Compound, Space group, Method, Remark, Magnetic moment [μB/formula unit]
HfMn2, P63/mmc, r²SCAN, -, 0.00
Hf2MnIr, R-3m, r²SCAN, -, 2.8
BiHfCl6, P-1, r²SCAN+rVV10, -, 0.00
PtNi2Zn, I-4m2, r²SCAN, -, 1.52
Co2B, I4/mcm, LDA, -, 2.21
La2InN, Cmcm, r²SCAN, -, 0.00
Mo4Rh8Co3Ru, Cm, r²SCAN+rVV10, another spin order may be lower, 4.36
CdLa2MnO6, R-3, PBEsol, another spin order may be lower, 3.0